{"formula": "CsLiCl2", "sg": "P4/nmm", "xc": "r2SCAN+rVV10", "K/μ": 2.45, "longitudinal acoustic velocity [km/s]": 3.28, "transverse sound velocity [km/s]": 1.69, "average speed of sound [km/s]": 1.89, "θD [K]": 186, "minimum lattice thermal conductivity [W m⁻¹ K⁻¹]": 0.41}
{"formula": "lanthanum orthophosphate", "sg": "Cmcm, #63", "xc": "r²SCAN", "K/μ": 2.72, "longitudinal acoustic velocity [km/s]": 5.81, "transverse sound velocity [km/s]": 2.89, "average speed of sound [km/s]": 3.24, "θD [K]": 400, "minimum lattice thermal conductivity [W m⁻¹ K⁻¹]": 1.1}
{"formula": "manganese scandium selenide MnSc₃Se₆", "sg": "R3, #146", "xc": "r²SCAN", "remark": "metallic, and in good metals electrons carry most of the heat", "K/μ": 5.82, "longitudinal acoustic velocity [km/s]": 4.19, "transverse sound velocity [km/s]": 1.57, "average speed of sound [km/s]": 1.78, "θD [K]": 185, "minimum lattice thermal conductivity [W m⁻¹ K⁻¹]": 0.50}
{"formula": "Ti-Co-Ir compound Ti₅Co₄Ir", "sg": "P4/mmm, #123", "xc": "r²SCAN", "remark": "metallic, and in good metals electrons carry most of the heat", "K/μ": 1.89, "longitudinal acoustic velocity [km/s]": 6.09, "transverse sound velocity [km/s]": 3.39, "average speed of sound [km/s]": 3.78, "θD [K]": 471, "minimum lattice thermal conductivity [W m⁻¹ K⁻¹]": 1.3}
{"formula": "vanadium trioxide", "sg": "P1, #1", "xc": "r2SCAN+U", "K/μ": 2.25, "longitudinal acoustic velocity [km/s]": 8.22, "transverse sound velocity [km/s]": 4.34, "average speed of sound [km/s]": 4.85, "θD [K]": 678, "minimum lattice thermal conductivity [W m⁻¹ K⁻¹]": 2.1, "measured": "V2O3 (phase not stated): Debye temperature = 610 K (150 to 273 K, calorimetric); V2O3 (α-Al2O3 type (trigonal), R-3c): longitudinal speed of sound = 7.517 km/s (single crystal, 273 K, Hill average, ultrasonic pulse), transverse speed of sound = 4.058 km/s (single crystal, 273 K, Hill average, ultrasonic pulse)"}
{"formula": "Sr-La-Mg compound Sr₂LaMg", "sg": "P4mm, #99", "xc": "r²SCAN", "remark": "metallic, and in good metals electrons carry most of the heat", "K/μ": 1.49, "longitudinal acoustic velocity [km/s]": 3.24, "transverse sound velocity [km/s]": 1.93, "average speed of sound [km/s]": 2.14, "θD [K]": 181, "minimum lattice thermal conductivity [W m⁻¹ K⁻¹]": 0.32}
{"formula": "Mg-Ta-Ru-Ir compound MgTaRuIr", "sg": "F4̄3m, #216", "xc": "r²SCAN", "K/μ": 1.75, "longitudinal acoustic velocity [km/s]": 5.48, "transverse sound velocity [km/s]": 3.12, "average speed of sound [km/s]": 3.47, "θD [K]": 418, "minimum lattice thermal conductivity [W m⁻¹ K⁻¹]": 1.1}
{"formula": "C₈H₁₂CdCl₂N₆O₆", "sg": "P1̄, #2", "xc": "r2SCAN+rVV10", "K/μ": 2.47, "longitudinal acoustic velocity [km/s]": 3.66, "transverse sound velocity [km/s]": 1.88, "average speed of sound [km/s]": 2.10, "θD [K]": 286, "minimum lattice thermal conductivity [W m⁻¹ K⁻¹]": 0.86}
{"formula": "Bi₂S₆O₂₁", "sg": "P1̄, #2", "xc": "r2SCAN+rVV10", "K/μ": 1.82, "longitudinal acoustic velocity [km/s]": 3.93, "transverse sound velocity [km/s]": 2.21, "average speed of sound [km/s]": 2.46, "θD [K]": 311, "minimum lattice thermal conductivity [W m⁻¹ K⁻¹]": 0.84}
{"formula": "calcium iridium nitride Ca₇IrN₆", "sg": "Ibam, #72", "xc": "r²SCAN", "K/μ": 1.82, "longitudinal acoustic velocity [km/s]": 6.17, "transverse sound velocity [km/s]": 3.47, "average speed of sound [km/s]": 3.87, "θD [K]": 457, "minimum lattice thermal conductivity [W m⁻¹ K⁻¹]": 1.1}
{"formula": "yttrium oxide Y₆O", "sg": "Pnma, #62", "xc": "r²SCAN", "remark": "metallic, and in good metals electrons carry most of the heat", "K/μ": 1.80, "longitudinal acoustic velocity [km/s]": 4.41, "transverse sound velocity [km/s]": 2.49, "average speed of sound [km/s]": 2.77, "θD [K]": 272, "minimum lattice thermal conductivity [W m⁻¹ K⁻¹]": 0.57}
{"formula": "calcium zinc phosphide Ca₂ZnP₂", "sg": "P2₁/c, #14", "xc": "r²SCAN", "K/μ": 1.85, "longitudinal acoustic velocity [km/s]": 5.71, "transverse sound velocity [km/s]": 3.20, "average speed of sound [km/s]": 3.56, "θD [K]": 379, "minimum lattice thermal conductivity [W m⁻¹ K⁻¹]": 0.86}